Computed values

formula, space group, case, functional, migration barrier Em for 3D percolation [eV]
A15 V3Si, Pm-3n, "V migration by the vacancy mechanism, path: the easiest that leads in all three directions", r2SCAN on a learned potential's paths, 1.72